## TeF4 (space group P212121)
r2SCAN+rVV10 results
Δa/a0 in percent at a ΔV/V0 of 1%: 0.56
percentage b-axis strain at 1% volumetric strain: 0.04
linear strain along c (%) per 1% increase in volume: 0.39

## La4Ti3O12 (space group R-3)
r²SCAN results
Δa/a0 in percent at a ΔV/V0 of 1%: 0.28
linear strain along c (%) per 1% increase in volume: 0.44

## CrO2F2 (space group P2_1/c)
r2SCAN+rVV10 results
Δa/a0 in percent at a ΔV/V0 of 1%: 0.49
percentage b-axis strain at 1% volumetric strain: 0.42
linear strain along c (%) per 1% increase in volume: 0.09

## CaNiP2O7 (space group P-1)
r2SCAN+U results
Δa/a0 in percent at a ΔV/V0 of 1%: 0.40
percentage b-axis strain at 1% volumetric strain: 0.32
linear strain along c (%) per 1% increase in volume: 0.25

## Zr5Sn3 (space group P6_3/mcm)
r²SCAN results
Δa/a0 in percent at a ΔV/V0 of 1%: 0.31
linear strain along c (%) per 1% increase in volume: 0.39

## Sc3Se2S (space group Immm)
r²SCAN results
Δa/a0 in percent at a ΔV/V0 of 1%: 0.37
percentage b-axis strain at 1% volumetric strain: 0.28
linear strain along c (%) per 1% increase in volume: 0.34

## MnSnF6 (space group R-3)
r2SCAN+U results
Δa/a0 in percent at a ΔV/V0 of 1%: 0.57
linear strain along c (%) per 1% increase in volume: -0.14

## BaGa2As2 (space group P2_1/c)
r2SCAN+rVV10 results
Δa/a0 in percent at a ΔV/V0 of 1%: 0.43
percentage b-axis strain at 1% volumetric strain: 0.40
linear strain along c (%) per 1% increase in volume: 0.15

## YAuAl (space group Pnma)
r²SCAN results
Δa/a0 in percent at a ΔV/V0 of 1%: 0.37
percentage b-axis strain at 1% volumetric strain: 0.30
linear strain along c (%) per 1% increase in volume: 0.33

## Ba3AgSbO6 (space group R-3c)
r²SCAN results
Δa/a0 in percent at a ΔV/V0 of 1%: 0.35
linear strain along c (%) per 1% increase in volume: 0.30

## Sc4As3Te (space group Cmmm)
r²SCAN results
Δa/a0 in percent at a ΔV/V0 of 1%: 0.33
percentage b-axis strain at 1% volumetric strain: 0.34
linear strain along c (%) per 1% increase in volume: 0.33

## Y2Se3 (space group Fddd)
r2SCAN+rVV10 results
Δa/a0 in percent at a ΔV/V0 of 1%: 0.40
percentage b-axis strain at 1% volumetric strain: 0.33
linear strain along c (%) per 1% increase in volume: 0.28

## Ta3AlC2 MAX phase
r²SCAN results
Δa/a0 in percent at a ΔV/V0 of 1%: 0.31
linear strain along c (%) per 1% increase in volume: 0.38

## Sr4Sn3O10 (space group I4/mmm)
r²SCAN results
Δa/a0 in percent at a ΔV/V0 of 1%: 0.34
linear strain along c (%) per 1% increase in volume: 0.32

## Rb2MnTe2 (space group Ibam)
r2SCAN+rVV10 results
Δa/a0 in percent at a ΔV/V0 of 1%: 0.38
percentage b-axis strain at 1% volumetric strain: 0.34
linear strain along c (%) per 1% increase in volume: 0.28